{"compound": "intermetallic La₉ScMg₂", "space_group": "P4/mmm, no. 123", "method": "r²SCAN", "electric field gradient (EFG) Vzz at magnesium nuclei [×10²¹ V/m²]": 0.15, "ηQ(Mg)": 0.00, "magnitude of e²qQ/h at the Mg site [MHz]": 0.721, "frequency of the uppermost Mg NQR line [MHz]": 0.216}
{"compound": "GaKSiO₄", "space_group": "P31c, no. 159", "method": "r²SCAN", "electric field gradient (EFG) Vzz at potassium nuclei [×10²¹ V/m²]": -1.67, "ηQ(K)": 0.00, "magnitude of e²qQ/h at the K site [MHz]": 2.44, "frequency of the uppermost K NQR line [MHz]": 1.22, "electric field gradient (EFG) Vzz at gallium nuclei [×10²¹ V/m²]": 1.98, "ηQ(Ga)": 0.00}